Calculated properties

cubic Laves phase HoPt2, (110) slab, outermost layer HoPt, subsurface Pt; DFT-r2SCAN; vacuum work function: 3.38 eV
WMo2 [Fmmm], (010) slab, outermost layer WMo2, subsurface WMo2; DFT-r2SCAN; vacuum work function: 4.66 eV
NbW9 [P-1], (1-20) slab; DFT-r2SCAN; vacuum work function: 4.77 eV
PbCu3Ti2O7 [P6_3/mcm], (11-22) slab; DFT-r2SCAN; vacuum work function: 5.01 eV